At the DFT (PBEsol) level, Si shows a unit cell volume of 160.5 Å³ and a number of atoms in the cell of 8.
At the DFT (r2SCAN) level, GeNiZr$_{2}$ (space group #11) shows a unit cell volume of 143.4 Å³, a number of atoms in the cell of 8 and a volume per atom of 17.92 Å³.